crystal	symmetry	functional	result
hexagonal BaPt6Ga4 intermetallic	No. 187	DFT-r2SCAN	orbital-resolved DOS at E_F for Ba 5d (eV⁻¹ per Ba atom) 0.57; orbital-resolved DOS at E_F for Pt 5d (eV⁻¹ per Pt atom) 0.36; orbital-resolved DOS at E_F for Ga 4s (eV⁻¹ per Ga atom) 0.081; orbital-resolved DOS at E_F for Ga 4p (eV⁻¹ per Ga atom) 0.36
cubic Hf2RuPd intermetallic	No. 225	DFT-r2SCAN	orbital-resolved DOS at E_F for Hf 5d (eV⁻¹ per Hf atom) 0.79; orbital-resolved DOS at E_F for Ru 4d (eV⁻¹ per Ru atom) 0.33; orbital-resolved DOS at E_F for Pd 4d (eV⁻¹ per Pd atom) 0.39